DFT results

A Sr-on-Ag substitution in AgCuGa₂Te₂Se₂ [C2, No. 5] (in the growth that favours it most) was studied in r²SCAN+rVV10 with HSE06 band edges, where its energy of defect formation with the Fermi level at the gap centre equals 1.80 eV.

A F-on-Se substitution in ZnBe₃Se₄ [P-43m, No. 215] (in the growth that favours it most) was studied in r²SCAN with HSE06 band edges, where its energy of defect formation with the Fermi level at the gap centre equals 2.25 eV.